formula  symmetry  system  method  theoretical height of the onset of absorption above the band gap [eV]  refractive index at 248 nm  birefringence at 248 nm
K2Fe4O7  #162  gap: HSE06, wavelength: 248, thickness: 500  an independent-particle absorption spectrum (r2SCAN+U, shifted to HSE06's gap)  0.52  2.18  0.005